First-principles data

Ga4O15Sr6Y2 (C2), point defect H_i | r2SCAN with HSE06 band edges | transition level above valence band (+1/-1): 3.69 eV | transition level below conduction band (+1/-1): 1.55 eV
BeS4Zn3 (I-42m), point defect Li_Zn, Wyckoff position 2a at (0, 0, 0), chemical potentials most favourable to the defect | r2SCAN with HSE06 band edges (remark: further charges may be stable) | formation energy with Fermi level in mid gap: -0.44 eV